inverse spinel Al2NiO4 (space group P4_122) by r2SCAN+U → Ni-projected ⟨ω_ph⟩ 252 cm-1, Al-projected ⟨ω_ph⟩ 441 cm-1, O-projected ⟨ω_ph⟩ 514 cm-1
Mn3O4F2 (space group P-1) by r2SCAN+U → elastic shear modulus 85.1 GPa, tensile modulus 222 GPa, Poisson's ratio (μ) 0.30, volumetric mass density 4.81 g/cm^3, hydrostatic bulk modulus 186 GPa, universal elastic anisotropy (A_U) 1.7
Ag2In2Se3S (space group C2), F on S's site, in the growth that favours it most by r2SCAN+rVV10 with HSE06 band edges (remark: further charges may be stable) → formation energy E_f of the defect with charge +1 for a Fermi level at the top of the valence band 0.50 eV, formation energy E_f of the defect with charge -1 for a Fermi level at the top of the valence band 2.72 eV
Sc2GeSe (space group R-3m) by r²SCAN → elastic shear modulus 50 GPa, tensile modulus 125 GPa
AlFeRu2 (space group Fm-3m), biaxially strained by +0.8% in the (110) plane by DFT-LDA (remark: not the ground state) → density of electronic states g(E) within roughly 0.2 eV on either side of the Fermi level 0.777 states/eV per atom, Fermi-surface average of v_F 3.028 10⁵ m/s, spin polarization near E_F 42.73 %, largest local magnetic moment (spin contribution) 2.505 μ_B, MCA energy (positive for easy-axis anisotropy) 0.007 meV atom⁻¹, MAE per unit volume (positive for easy-axis anisotropy) 0.089 MJ/m³
ZnSrPF (space group P4/nmm), Va_P, at the chemical potential limit most favorable to the defect by r2SCAN with HSE06 band edges → formation energy ΔE_f with the Fermi level at the center of the bandgap 0.95 eV
Fm-3m Cs2PtCl6(110) on I-42d CuGaS2(110) by r2SCAN+rVV10 → W_sep 0.319 J/m^2, minimum interfacial distance 2.42 angstrom, interface dipole potential step ΔV -0.285 eV
Sr2AuNpS5 (space group Cmc21) by r²SCAN → net spin moment 0.00 μB per atom
Fe55Zr12B33 glass by r²SCAN (remark: a learned potential made the glass) → gravimetric density 6.899 g/cm^3, energy of formation -0.112 eV/atom
scheelite-type WCaO4, electrons by r2SCAN+SOC → thermoelectric power at 900 K and a carrier density of 1e+18 cm⁻³ -822 uV/K, thermoelectric power at 900 K and a carrier density of 1e+19 cm⁻³ -624 uV/K, thermoelectric power at 900 K and a carrier density of 1e+20 cm⁻³ -426 uV/K, thermoelectric power at 900 K and a carrier density of 1e+21 cm⁻³ -231 uV/K
half-Heusler FeTiSb by r²SCAN → mean atomic volume 18.0 Å³ per atom
Zn3CdS4 (space group P-43m), Cd_Zn, at the chemical potential limit most favorable to the defect by r2SCAN with HSE06 band edges → formation energy E_f of the defect with charge 0 for a Fermi level at the top of the valence band 0.06 eV